Simulation summary

BaCdSiS4 (space group Ama2, No. 40) / r²SCAN+rVV10 / conventional cell volume 723.8 Å³ / number of atoms in the cell 28
Cd2SeTe (space group R-3m, No. 166) / PET-OMAD-S (machine-learned potential) / unit cell volume (hexagonal axes) 295.3 Å³ / number of formula units Z 3 / volume per atom 24.61 Å³
TaNbC2 (tantalum niobium carbide) (space group R-3m, No. 166) / DFT-PBE / volume of the unit cell (hexagonal axes) 135.4 Å³ / number of atoms in the cell 12
SrLuCuS3 (strontium lutetium copper sulfide) (space group Cmcm, No. 63) / AM05 / unit-cell volume (24 atoms) 492.4 Å³ / volume per atom 20.52 Å³
BiTa3O9 (bismuth tantalum oxide) (space group P21/m, No. 11) / r²SCAN+rVV10 / unit-cell volume (26 atoms) 331.2 Å³
Ca-Fe-Sn compound Ca4FeSn8 (space group Pmm2, No. 25) / DFT (r2SCAN) / volume of the unit cell 345.8 Å³ / number of formula units Z 1 / volume per atom 26.60 Å³
neodymium ditelluride (NdTe2) (space group P4/nmm, No. 129) / r²SCAN+D4 / unit-cell volume (Z = 2) 184.6 Å³
Ti-Fe-Rh compound Ti4Fe3Rh (space group P4/mmm, No. 123) / PET-OMat-S (machine-learned potential) / conventional cell volume (8 atoms) 107.5 Å³
Ru2Co3Ni (space group Pm) / DFT-PBEsol / unit cell volume (12 atoms) 136.8 Å³ / volume per atom 11.40 Å³
Si5GeSn4 (space group I-4m2, No. 119) / DFT (r2SCAN) / unit cell volume 520.2 Å³ / number of formula units Z 2
GeSiO4 (space group F-43m, No. 216) / SevenNet-l3i5+D3(BJ) (machine-learned potential) / volume of the unit cell 456.5 Å³ / number of formula units Z 4
lutetium monotelluride (LuTe) (space group P63/mmc, No. 194) / r²SCAN+rVV10 / volume of the unit cell 109.5 Å³ / number of formula units Z 2
ScNi6Ge6 (scandium nickel germanide) (space group Immm, No. 71) / DFT (r2SCAN) / conventional cell volume 344.0 Å³ / number of atoms in the cell 26 / volume per atom 13.23 Å³
BaFeCoAs2 (space group I-4m2) / DFT (r2SCAN) / unit cell volume (10 atoms) 207.6 Å³ / volume per atom 20.76 Å³
Hf-Zr-Fe-Cu compound Hf3ZrFe4Cu2 (space group P1, No. 1) / DFT-PBEsol / volume of the conventional unit cell 148.0 Å³ / number of formula units Z 1
H12CuSnN2O6 (space group P-1, No. 2) / PET-OMat-S+D3(BJ) (machine-learned potential) / cell volume (22 atoms) 168.0 Å³
CuAu-ordered Ga2PAs / PET-MAD-S 1.6 (machine-learned potential) / unit-cell volume (4 atoms) 86.00 Å³
Y-Pd-Zn compound Y2Pd5Zn5 (space group Pmmm, No. 47) / DFT (r2SCAN) / cell volume V 204.4 Å³ / number of atoms in the cell 12
V-Ag compound VAg2 (space group Immm, No. 71) / DFT (r2SCAN) (remark: not the ground state; doubtful) / unit cell volume (Z = 2) 94.35 Å³
Pb5SSe4 (space group P-1, No. 2) / GFN1-xTB (tight binding) / unit-cell volume 253.8 Å³ / number of atoms in the cell 10
alpha-quartz silica (space group P3121, No. 152) / DFT-PBE / unit-cell volume (9 atoms) 113.1 Å³
CdClI (space group C2/m, No. 12) / optB88-vdW / volume of the conventional unit cell 355.5 Å³ / number of formula units Z 4
ScAlF6 (space group Fm-3m) / r²SCAN+D3(BJ) / cell volume V (32 atoms) 441.4 Å³
Ca3MgI2Br6 (space group C2/m) / r²SCAN+rVV10 / conventional cell volume 787.2 Å³ / number of atoms in the cell 24 / volume per atom 32.80 Å³